| Compound | Symmetry | Functional | Remark | Result |
|---|---|---|---|---|
| TaNbAl6 | P-6m2, hexagonal | PET-MAD-S 1.6 (machine-learned potential) | - | volume of the unit cell 125.7 Å³; number of formula units Z 1 |
| Ir4HgAl3 | P4/mmm, tetragonal | r2SCAN meta-GGA | - | volume of the unit cell 115.8 Å³; number of formula units Z 1; volume per atom 14.48 Å³ |
| CuMnHfSe4 | Imma, orthorhombic | r2SCAN meta-GGA | - | volume of the unit cell 620.5 Å³; number of formula units Z 4 |
| Sc2O3 | R-3c | r2SCAN meta-GGA | - | volume of the unit cell (hexagonal axes) 350.1 Å³; number of atoms in the cell 30 |
| CsRbMn2O3 | Pnma, orthorhombic | PBE+U | - | volume of the unit cell 684.3 Å³; number of atoms in the cell 28 |
| monoclinic samarium phosphate | - | revPBE | - | volume of the unit cell (24 atoms) 301.7 Å³ |
| Ni7AsP2 | I4/mmm | r2SCAN meta-GGA | - | volume of the unit cell (20 atoms) 229.4 Å³; volume per atom 11.47 Å³ |
| Y4MgS2 | Cmcm, orthorhombic | DFT (PBEsol) | - | volume of the unit cell 690.8 Å³; number of formula units Z 4 |
| Ba2BiTaO6 | R-3 | DFT (PBEsol) | - | volume of the unit cell (hexagonal axes, Z = 3) 466.7 Å³ |
| Zn2TeSe | P-4m2, tetragonal | Stillinger-Weber (force field) | - | volume of the unit cell 102.6 Å³; number of formula units Z 1 |
| Ga2AlSb3 | Cmc21, orthorhombic | MACE-MPA-0 (machine-learned potential) | - | volume of the unit cell (24 atoms) 714.2 Å³; volume per atom 29.76 Å³ |
| VFe2Pd | P4/mmm, tetragonal | r2SCAN meta-GGA | - | volume of the unit cell (4 atoms) 52.48 Å³; volume per atom 13.12 Å³ |
| Rb4CrSe4 | P42/nmc, tetragonal | r2SCAN+rVV10 | - | volume of the unit cell 635.4 Å³; number of atoms in the cell 18; volume per atom 35.30 Å³ |
| PbSi5C6 | P31m, trigonal | GFN1-xTB (tight binding) | - | volume of the unit cell 144.6 Å³; number of formula units Z 1; volume per atom 12.05 Å³ |
| BeGa2S4 | I-42m | HSEsol | - | volume of the unit cell 262.6 Å³; number of atoms in the cell 14; volume per atom 18.76 Å³ |
| Ca2RuZnO6 | I4/m, tetragonal | HSE06 hybrid DFT | - | volume of the unit cell (Z = 2) 227.9 Å³; volume per atom 11.39 Å³ |
| V2Fe3Ge | P63/mmc, hexagonal | r2SCAN meta-GGA | - | volume of the unit cell (Z = 2) 154.9 Å³ |
| Mo4Mn5CrFe2 | C2/m | DFT (PBEsol) | - | volume of the unit cell 287.2 Å³; number of atoms in the cell 24; volume per atom 11.97 Å³ |
| BeZn4S4Te | R3m, rhombohedral | r2SCAN meta-GGA | - | volume of the unit cell (hexagonal axes, Z = 3) 606.7 Å³ |
| La2Ga3Si | P6/mmm, hexagonal | r2SCAN meta-GGA | - | volume of the unit cell (Z = 2) 277.8 Å³; volume per atom 23.15 Å³ |
| Ba3Sn4 | P42/mnm, tetragonal | r2SCAN meta-GGA | - | volume of the unit cell (28 atoms) 1060 Å³ |
| LiCuPb2Cl6 | R3, rhombohedral | DFT-LDA | doubtful: it relaxed to a cell whose proportions differ from the given one's by over 8% | volume of the unit cell (hexagonal axes, 30 atoms) 684.9 Å³ |
| HfNbC2 | R-3m | MACE-MPA-0 (machine-learned potential) | - | volume of the unit cell (hexagonal axes, 12 atoms) 142.9 Å³ |
| SnZnSeTe | Pm, monoclinic | DFT-LDA | - | volume of the unit cell (Z = 2) 220.0 Å³; volume per atom 27.50 Å³ |